Co2N [Pnnm]
functional: DFT-r2SCAN
formation enthalpy: 0.19 eV per atom

francium silver chloride FrAg₄Cl₇ [#71]
functional: r2SCAN+rVV10
total DOS at the Fermi energy calculated with SOC: 0.56 per eV per atom

Mg2Ta2Ir3 [R-3m]
functional: DFT-r2SCAN
wavelength of the dip in reflectivity: 450 nm
minimum reflectance of the dip: 43 %

Ta-Fe-Cu compound Ta₂FeCu [#123], in the Hf₂FeCu lattice
functional: DFT-r2SCAN
remark: doubtful
average vF: 2.333 10⁵ m/s